## Sr2Ni(SeO3)3 [P-1], (001) surface, ending in O over Se, O, O and O
r2SCAN+U results
occupied surface-state energy relative to the VBM: 0.30 eV
mean tensile surface stress (τ_11 + τ_22)/2: 0.6 N/m